DFT-r2SCAN run on indium selenoiodide in R3m, no. 160 finished: cell volume (hexagonal axes) = 322.4 Å³, number of formula units Z = 3
DFT (LDA) run on Ba2OsO6 in P-3m1, no. 164 finished: unit cell volume (9 atoms) = 120.5 Å³, volume per atom = 13.39 Å³